Computed values

compound  space group  functional  remark  result
BiIn3Se6 (bismuth indium selenide)  P2_1/m  MACE-MPA-0+D3(BJ) (machine-learned potential)  -  conventional cell volume 532.2 Å³; number of atoms in the cell 20; volume per atom 26.61 Å³
Mg5Hg3Sb (magnesium mercury antimonide)  P6_3/mcm  PBEsol  -  conventional cell volume 390.1 Å³; number of formula units Z 2
tetragonal hafnium oxide  -  MACE-MPA-0 (machine-learned potential)  -  conventional cell volume 67.51 Å³; number of formula units Z 2; volume per atom 11.25 Å³
Sr2SbBr  I4_1/amd  PBEsol  -  conventional cell volume (16 atoms) 558.6 Å³
RbRuF5 (rubidium ruthenium fluoride)  C2/c  r²SCAN  -  conventional cell volume (28 atoms) 462.0 Å³
white tin (tin)  -  PBEsol  -  conventional cell volume (4 atoms) 107.5 Å³
intermetallic TiTa4W5  P4/mmm  r²SCAN  -  conventional cell volume 166.1 Å³; number of atoms in the cell 10
Ti7Sb  Pm-3  PBE  -  conventional cell volume 141.7 Å³; number of atoms in the cell 8
FrAs2  C2/m  r2SCAN+rVV10  -  conventional cell volume (Z = 4) 415.4 Å³
CaZr2Ir2  Fmmm  HSE06  -  conventional cell volume 446.3 Å³; number of atoms in the cell 20
tin monosulfide  Cmc2_1  r2SCAN+rVV10  -  conventional cell volume 197.4 Å³; number of formula units Z 4; volume per atom 24.68 Å³
Sr6In2O (strontium indium oxide)  Fm-3m  TM  -  conventional cell volume (36 atoms) 1195 Å³
intermetallic Mn2CoAu  P4/mmm  PBEsol  not the ground state  conventional cell volume (4 atoms) 54.56 Å³
intermetallic AgZrRuRh  F-43m  HSEsol  -  conventional cell volume 251.9 Å³; number of formula units Z 4; volume per atom 15.75 Å³
intermetallic Mn2CoNi3  Cmmm  MEAM (force field)  -  conventional cell volume (Z = 2) 136.9 Å³
MgTi2O4  Fd-3m  PBEsol  -  conventional cell volume 598.4 Å³; number of formula units Z 8; volume per atom 10.69 Å³
Li5AlH2F6  P4_332  r²SCAN  -  conventional cell volume (Z = 4) 530.9 Å³
intermetallic Pd3Cu3Sn2  P-6m2  r²SCAN  -  conventional cell volume 121.3 Å³; number of formula units Z 1; volume per atom 15.16 Å³
KAgF4  I4/mcm  r²SCAN  -  conventional cell volume 394.3 Å³; number of formula units Z 4
Ni3GeS4  Pmm2  HISS  -  conventional cell volume (8 atoms) 129.7 Å³
CaAl2Si2As2  R-3m  HSE06+D3  -  conventional cell volume (hexagonal axes) 448.6 Å³; number of formula units Z 3
Cr3MnSe4  P2/m  PET-OMat-S (machine-learned potential)  -  conventional cell volume 154.1 Å³; number of formula units Z 1
intermetallic Ir2ZnAl  Fm-3m  GAM  -  conventional cell volume 219.6 Å³; number of formula units Z 4
Pt4SiGe3  I4mm  PET-OMAD-S (machine-learned potential)  -  conventional cell volume (16 atoms) 247.0 Å³; volume per atom 15.44 Å³